| compound | symmetry | system | method | result |
|---|---|---|---|---|
| D019 Ti3In | P63/mmc | (0001) surface | r2SCAN+rVV10 | WF 4.45 eV |
| SrTi3O4 | Cmcm, No. 63 | - | r2SCAN+U | largest atomic magnetic moment 0.63 μB; μ0M 0.00 T; abs((N_↑ − N_↓)/(N_↑ + N_↓)) at EF 8 % |